First-principles data

Compound, Space group, Case, Theory, Surface semi-local DFT ionization potential (IP) [eV], Surface electron affinity χ from a semilocal functional [eV]
trigonal Zn2PdRe2TeO14, "P-31c, no. 163", (0001)-oriented surface, r2SCAN+rVV10, 9.09, 6.83
BiHf3Si3BO16, P-4m2, (100) surface, r2SCAN+rVV10, 7.91, 6.85